Simulation summary

crystal  symmetry  case  theory  result
orthorhombic Be4OS3  Pmn2_1  -  r2SCAN  formation energy -1.53 eV per atom
monoclinic Pd4AuSb  C2/m  Sb-121 Mossbauer data  r2SCAN  isomer shift against InSb (Sb) 0.85 mm/s; quadrupole coupling (Sb) -4.80 mm/s; field gradient Vzz (Sb) 11.0 ×10²¹ V/m²; field gradient's asymmetry (Sb) 0.22